Calculated properties

| Formula | Space group | System | Theory | Remark | Result | observed |
|---|---|---|---|---|---|---|
| sillimanite (Al₂SiO₅) | - | Li at the Al position (Li_Al) (4-fold site), 1 out of 8 | DFT (LDA) | - | total magnetic moment per cell 2.001 Bohr magnetons; largest local spin magnetic moment μ_spin 0.542 Bohr magnetons | - |
| AgBS₂ | I4̄2d, tetragonal | ε_biax = -1% in the (001) plane | M06-HF | - | calculated band-gap energy 7.88 eV | - |
| Au₂SiO₃ | Cmcm, orthorhombic | - | DFT-HSE06 | - | calculated minimum direct band gap 2.25 eV; bandgap calculated with spin–orbit coupling (SOC) 1.72 eV | - |
| SrCu₄Sb₂ | R3̄m, rhombohedral | - | DFT-r2SCAN | - | unscreened free-electron (Drude) plasma energy 3.55 eV; minimum unscreened plasma energy over polarizations 3.12 eV; lowest plasmon energy 13.22 eV; solar absorptance of an opaque sample 55 %; visible light transmittance of a 10 nm film 25 %; width of the energy range where the principal components of Re ε differ in sign 0.00 eV | - |
| CaIn2Te4 | I4/m | - | DFT-r2SCAN | - | lowest zone-centre optic mode frequency (negative when imaginary) -37.21 cm-1 | - |
| La₄O₄Se₃(100)/cubic GeTe(100) | - | - | r²SCAN+rVV10 with HSE06 band edges | - | valence-band edge of La₄O₄Se₃ above that of GeTe -1.80 eV; conduction-band edge of La₄O₄Se₃ above that of GeTe 0.151 eV | - |
| Mg₂Zn₂SiN₄ | Cmcm, orthorhombic | - | DFT-r2SCAN | - | cell volume per atom 10.9 Å³/atom | - |
| CsRbLiAlH₆ | P3m1, trigonal | - | DFT-r2SCAN | - | unit cell dimension a 6.039 angstrom; lattice parameter c 4.907 angstrom; density 2.768 g/cm³; average nearest-neighbour interatomic distance 2.038 angstrom | - |
| Mg2Pb | Fm-3m | - | PBEsol, Reuss's bound at 300 K, on the crystal relaxed again in that | - | bulk elastic modulus 35 GPa | bulk modulus 38.6 GPa |
| chalcopyrite zinc germanium arsenide | I4̄2d, tetragonal | Al at the Ge position (Al_Ge) | DFT-HSE06 | - | (0/-1) acceptor level above the valence band 0.01 eV; (0/-1) acceptor level below the conduction band 1.02 eV | - |
| Dion–Jacobson CsBiNb₂O₇ | - | - | DFT-r2SCAN | - | hole effective mass along c 4.8 m₀; m*h,b 4.9 m₀ | - |
| ZnCN₂(110) grown on CuGaSe₂(101) | - | - | r²SCAN+rVV10 | - | ideal work of separation 0.852 J m-2; d_min (film–substrate) 2.02 angstrom; interface dipole (ID) -0.324 eV | - |
| PuSe₂IBr | P1̄, triclinic | - | r²SCAN+rVV10 | - | mean atoms-in-molecules (AIM) charge on Pu 1.83 e; mean atoms-in-molecules (AIM) charge on Se -0.36 e; mean atoms-in-molecules (AIM) charge on I -0.51 e; mean atoms-in-molecules (AIM) charge on Br -0.61 e | - |
| SrN₂ (strontium diazenide) | C2/c, monoclinic | - | DFT-r2SCAN | - | Vzz(Sr) 4.53 ×10²¹ V/m²; EFG asymmetry (Sr) 0.35; Sr NQCC (absolute value) 33.4 MHz; highest Sr NQR frequency 5.52 MHz; Vzz(N) 1.19 ×10²¹ V/m²; EFG asymmetry (N) 0.31 | - |
| RbGdCuS₃ | Cmcm, orthorhombic | - | r²SCAN+rVV10 | - | number of 4p electrons per rubidium atom in filled states 6.0; DOS-weighted average of E − EF over occupied Rb 4p states -10.34 eV; number of 5d electrons per gadolinium atom in filled states 1.9; number of 4f electrons per gadolinium atom in filled states 7.1; DOS-weighted average of E − EF over occupied Gd 4f states -4.07 eV; number of 3d electrons per copper atom in filled states 9.5 | - |
| CaYAgSe₃ | Cmcm, orthorhombic | - | r²SCAN with spin–orbit coupling | - | r2SCAN band gap with spin-orbit coupling 1.61 eV | - |
| AlPO₄ (aluminium phosphate) | C2, monoclinic | - | DFT-r2SCAN | - | n for E ∥ (θ = 41° from z, φ = 180° from x) 1.417; n for E ∥ (θ = 49° from z, φ = 0° from x) 1.424; n (E ∥ b) 1.426 | AlPO4 (berlinite, P3121): refractive index 1.524 (single crystal, at 589 nm, in the basal plane, synthetic) |
| Ca₂ZrMoO₆ | P1̄, triclinic | - | r²SCAN+U | - | average molybdenum spin moment with its induced spin polarisation included 2 Bohr magnetons | - |
| Mg₂Cd₃TeS₄ | I4̄m2, tetragonal | holes in the valence band | HSE06 with spin–orbit coupling | - | Seebeck coefficient S at T = 900 K and doping concentration 1e+18 cm⁻³ 712 uV/K; Seebeck coefficient S at T = 900 K and doping concentration 1e+19 cm⁻³ 514 uV/K; Seebeck coefficient S at T = 900 K and doping concentration 1e+20 cm⁻³ 316 uV/K; Seebeck coefficient S at T = 900 K and doping concentration 1e+21 cm⁻³ 112 uV/K | - |
| Mn₂Sb₂O₇ (manganese pyroantimonate) | Fd3̄m, cubic | at T = 300 K | r²SCAN+U | - | 50% thermal conductivity accumulation frequency 66 cm-1; 90% thermal conductivity accumulation frequency 383 cm-1 | - |
| InTa₃O₉ (001) | P2₁/m, monoclinic | 2 O termination above In | DFT-r2SCAN | - | surface energy per unit area 1.12 J m-2 | - |
| CaV₂O₆ (calcium metavanadate) | C2/m, monoclinic | F at the O position (F_O), 4i site at (0.09, 0, 0.73) | DFT-HSE06 | - | (+1/0) donor level above the valence band 2.25 eV; (+1/0) donor level below the conduction band 2.25 eV | - |
| Bi2TeSe2 | R3m | (01-18) surface | r²SCAN+rVV10 | - | surface energy per unit area 0.40 J m-2 | - |
| CdAlGaSe₃Te | P1, triclinic | - | WC | - | calculated band-gap energy 1.49 eV | - |
| K₂MnNp₂Se₆ | C2/m, monoclinic | - | r²SCAN+rVV10 | - | unsigned on-site spin magnetic moment (Mn, w/ SOC) 4.44 Bohr magnetons; unsigned on-site spin magnetic moment (Np, w/ SOC) 2.87 Bohr magnetons | - |
| Zn₂BeO₃ | Imm2, orthorhombic | Li at the Be position (Li_Be), growth conditions most conducive to defect formation | r²SCAN with HSE06 band edges | further charges may be stable | formation energy with the Fermi level at midgap 0.23 eV | - |
| half-Heusler HfCoAs | - | - | DFT-r2SCAN | - | E_f -0.82 eV per atom | - |
| MnSiO₄ (100) | I4₁md, tetragonal | - | DFT-r2SCAN | - | surface ionisation energy 7.21 eV | - |
| PoO2 | Fm-3m | - | HISS+SOC | - | lowest zone-centre optic mode frequency (negative when imaginary) -143.4 cm-1 | - |
| Ca₆Sb₂ON | Fm3̄m, cubic | - | DFT-r2SCAN | - | number of 2p electrons per nitrogen atom in filled states 4.9; DOS-weighted average of E − EF over occupied N 2p states -3.54 eV | - |
| Ba₂Sr₃In₅Sn | P6̄m2, hexagonal | - | DFT-r2SCAN | - | N(EF) including spin-orbit coupling 0.31 per eV per atom | - |
| Sr₂Pd₄Sb₃P | P4̄m2, tetragonal | - | DFT-r2SCAN | - | nearest-neighbour Pd–P distance 2.60 angstrom; nearest-neighbour Pd–Sb distance 2.60 angstrom; nearest-neighbour Sr–Sb distance 3.45 angstrom | - |